First-principles data

When TiV5Ir2 [P-4m2, #115] is calculated with r²SCAN, the field gradient Vzz (Ti) is 3.60 ×10²¹ V/m², the field gradient's asymmetry (Ti) is 0.00, the quadrupole coupling size (Ti) is 21.5 MHz and the highest NQR line (Ti) is 4.61 MHz.

We ran r2SCAN+rVV10 on Pb2AsAt [R-3m, #166] and found that its field gradient Vzz (Pb) is 6.58 ×10²¹ V/m², its field gradient's asymmetry (Pb) is 0.00, its field gradient Vzz (As) is -4.70 ×10²¹ V/m², its field gradient's asymmetry (As) is 0.00, its quadrupole coupling size (As) is 35.3 MHz and its highest NQR line (As) is 17.7 MHz.

When NiPtS4 [C2/m] is calculated with r2SCAN+rVV10, the field gradient Vzz (Ni) is 0.95 ×10²¹ V/m², the field gradient's asymmetry (Ni) is 0.65, the quadrupole coupling size (Ni) is 3.70 MHz and the highest NQR line (Ni) is 1.98 MHz.

When Pb4SeS3 [R-3m] is calculated with r2SCAN+rVV10, the field gradient Vzz (Se) is 2.84 ×10²¹ V/m² and the field gradient's asymmetry (Se) is 0.00.